First-principles data

DFT (r2SCAN) run on Rh2Pt2Cu in C2/m finished: average QTAIM atomic volume of Rh = 13.8 Å³, average QTAIM atomic volume of Pt = 16.0 Å³, average QTAIM atomic volume of Cu = 10.2 Å³
DFT (r2SCAN) run on Br4GdLa3O4 in P4mm, tetragonal finished: average QTAIM atomic volume of La = 19.6 Å³, average QTAIM atomic volume of Gd = 16.4 Å³, average QTAIM atomic volume of O = 12.9 Å³, average QTAIM atomic volume of Br = 34.2 Å³
DFT (r2SCAN) run on AgGa10La2 in I4/mmm, tetragonal finished: average QTAIM atomic volume of La = 23.5 Å³, average QTAIM atomic volume of Ag = 19.4 Å³, average QTAIM atomic volume of Ga = 19.4 Å³
r²SCAN+rVV10 run on rucklidgeite (Bi2PbTe4) in R-3m, rhombohedral finished: average QTAIM atomic volume of Pb = 27.3 Å³, average QTAIM atomic volume of Bi = 27.5 Å³, average QTAIM atomic volume of Te = 40.0 Å³